Computed values

Formula  Space group  Method  Mean distance from Ga to its 4 nearest neighbours [Å]  Mean distance from Al to its 4 nearest neighbours [Å]
monoclinic Ga3AlN3P  Cm  r2SCAN  2.062  2.024